compound  space group  method  result
La2Rh7  No. 166  r2SCAN  unit-cell volume (hexagonal axes) 961.7 Å³; number of atoms in the cell 54
Ca2InSb  No. 38  PET-OMAD-S (machine-learned potential)  unit-cell volume 233.3 Å³; number of formula units Z 2; volume per atom 29.16 Å³
Zn3Ta2O8  No. 15  r2SCAN  unit-cell volume (52 atoms) 636.5 Å³; volume per atom 12.24 Å³
La2MnPt7P3  No. 119  r2SCAN  unit-cell volume 459.2 Å³; number of formula units Z 2
In5AlP6  Cm  PBEsol  unit-cell volume (24 atoms) 587.6 Å³
SrPtZn2  No. 160  PET-OMat-S (machine-learned potential)  unit-cell volume (hexagonal axes) 276.1 Å³; number of atoms in the cell 12
NaTe  No. 194  LDA  unit-cell volume (4 atoms) 120.9 Å³; volume per atom 30.22 Å³
NaBiZnTe3  P21/m  r2SCAN+rVV10  unit-cell volume 383.5 Å³; number of atoms in the cell 12